Calculated properties

With DFT-PBE, we obtain for GdLu3O6 (R3) a magnetic moment of 7.0 μB per formula unit.

With DFT-r2SCAN, we obtain for FeMg6Ge2 (P-62m) (remark: doubtful: the run may have ended in a false, metastable or unconverged electronic or spin state; another spin order may be lower) a magnetic moment of 1.91 μB per formula unit.

Calculations on Co3Ir (P4/mmm) with vdW-DF-cx (remark: another spin order may be lower) yield a net moment of 4.06 μB/formula unit.

With DFT-r2SCAN, we obtain for Ga5RuO4 (P21/m) a net magnetisation per formula unit of 0.00 μ_B.

With r2SCAN+rVV10, we obtain for Gd2GeCl2 (P-3m1) a total magnetic moment of 0.00 μB/formula unit.

Calculations on LiBiO2 (Iba2) with DFT-r2SCAN yield a total spin moment of 0.00 μB/formula unit.

With DFT-r2SCAN, we obtain for Na4AgF3 (P6_3/mmc) a magnetic moment of 0.00 μB/formula unit.

Calculations on Zn2Ti3O8 (C2/m) with DFT-r2SCAN yield a magnetic moment of 0.00 μB per formula unit.

Calculations on BaHfCl6 (P42/m) with r2SCAN+rVV10 yield a magnetic moment of 0.00 μB per formula unit.

With r2SCAN+rVV10, we obtain for CsPdCl3 (Ibam) a total spin moment of 0.00 μB per formula unit.

Calculations on Co6Pd2Ni (C2/m) with DFT-r2SCAN (remark: another spin order may be lower) yield a net magnetisation per formula unit of 12.54 μ_B.

Calculations on Er2Fe6Co6P7 (P-6) with DFT-r2SCAN (remark: 4f moments left out) yield a net moment of 3.77 μB/formula unit.

Calculations on ZnV4S8 (F-43m) with DFT-r2SCAN yield a total magnetic moment per formula unit of 6.00 μB.

With OFR2, we obtain for Ru7Ge3Si (P-6m2) (remark: another spin order may be lower) a magnetic moment of 2.24 μB per formula unit.

With HSEsol, we obtain for Eu2ZnH6 (P-3m1) (remark: another spin order may be lower) a magnetic moment per formula unit of 14.00 μB.

With r2SCANh, we obtain for MoBe4Cd3Sn8P16 (I-4) a total magnetic moment of 0.00 μB per formula unit.